Computed values

MgHg3SeTe3 in R3m, No. 160, (0001)-plane biaxial strain: +1.6%, cell clamped out of plane by SOGGA → minimum optical phonon frequency ω_min at the Γ point (imaginary modes negative) 16.46 1/cm
AuAlTe2 in I-42d, No. 122 by MACE-MPA-0 (machine-learned potential) → minimum optical phonon frequency ω_min at the Γ point (imaginary modes negative) 18.07 1/cm
27R-SiC in R3m, -0.8% biaxial strain in the (0001) plane by r2SCAN meta-GGA → minimum optical phonon frequency ω_min at the Γ point (imaginary modes negative) 103.3 1/cm, mean high-frequency relative permittivity 6.585, direction-averaged n(0) 2.566, signed birefringence (nε − nω) 0.059; vs measured: unstrained SiC (hexagonal (synthetic moissanite), P63mc): size of the birefringence 0.043 (single crystal, at 589 nm); unstrained SiC (phase not stated): electronic permittivity 6.7 (approximate); unstrained SiC (wurtzite, P63mc): refractive index 2.648 (at 589.5 nm)
W7Ag in C2/m by SevenNet-0 (machine-learned potential) → minimum optical phonon frequency ω_min at the Γ point (imaginary modes negative) 54.23 1/cm
K2SeI4 in I4/mmm, No. 139, [001], [110] shear strain component = +2.25% by DFT (PBEsol) → minimum optical phonon frequency ω_min at the Γ point (imaginary modes negative) 28.72 1/cm, mean high-frequency relative permittivity 4.591, direction-averaged n(0) 2.143
BaSrIn in F-43m by AM05 → minimum optical phonon frequency ω_min at the Γ point (imaginary modes negative) 87.08 1/cm
rhombohedral bismuth telluride in R-3m, No. 166, -3.6% axial strain in the [1-100] direction by PET-OMat-S+D3(BJ) (machine-learned potential) → minimum optical phonon frequency ω_min at the Γ point (imaginary modes negative) 37.06 1/cm
PtAu4 in I4/m by r2SCAN meta-GGA → minimum optical phonon frequency ω_min at the Γ point (imaginary modes negative) 74.63 1/cm
Ta8Si3C in P422, No. 89 by HSE06 hybrid DFT → minimum optical phonon frequency ω_min at the Γ point (imaginary modes negative) -72.23 1/cm
AgGaSTe in Cc, No. 9 by DFT (PBEsol) → minimum optical phonon frequency ω_min at the Γ point (imaginary modes negative) 31.92 1/cm
In4N2AsSb in Pmm2, No. 25 by r2SCAN meta-GGA → minimum optical phonon frequency ω_min at the Γ point (imaginary modes negative) 46.12 1/cm
Ca2ZrTiO6 in C2/m, No. 12 by r2SCAN+D3(BJ)-ATM → minimum optical phonon frequency ω_min at the Γ point (imaginary modes negative) 70.88 1/cm, mean high-frequency relative permittivity 4.837, direction-averaged n(0) 2.199
Ga2Al2N3As in P3m1, +1% biaxial strain in the (0001) plane by r2SCAN meta-GGA → minimum optical phonon frequency ω_min at the Γ point (imaginary modes negative) 67.05 1/cm
Ti2HfVGe2 in P-4m2, No. 115 by HSE06 hybrid DFT → minimum optical phonon frequency ω_min at the Γ point (imaginary modes negative) 105.5 1/cm
Sc3Se2S in Immm, No. 71, +1% axial strain in the [001] direction by HSE06 hybrid DFT → minimum optical phonon frequency ω_min at the Γ point (imaginary modes negative) 95.35 1/cm
In2GaN3 in P-4m2, No. 115 by GFN1-xTB (tight binding) → minimum optical phonon frequency ω_min at the Γ point (imaginary modes negative) 52.60 1/cm